hybrid DFT (HSE06) predicts that trigonal WB₂Se₂S₂ [P3m1] has a calculated smallest valence-to-conduction band separation at the same k-point of 2.76 eV.